DFT results

At the r2SCAN meta-GGA level, SrY2Si6 (P6/mmm) shows a spectral width of the indefinite-permittivity range of 0.00 eV and an average interband ε₂ between 800 and 2500 nm of 49. According to r2SCAN meta-GGA, La$_{2}$RuIrP$_{2}$O$_{2}$ (P$\bar{4}$m2) has a spectral width of the indefinite-permittivity range of 0.50 eV and an average interband ε₂ between 800 and 2500 nm of 2.1. At the r2SCAN meta-GGA level, Mg$_{4}$RhPt$_{3}$ (I4/mmm) shows a spectral width of the indefinite-permittivity range of 0.00 eV and an average interband ε₂ between 800 and 2500 nm of 40. According to r2SCAN meta-GGA, Ba$_{5}$LaIn$_{6}$ (Immm) has a spectral width of the indefinite-permittivity range of 0.00 eV and an average interband ε₂ between 800 and 2500 nm of 29.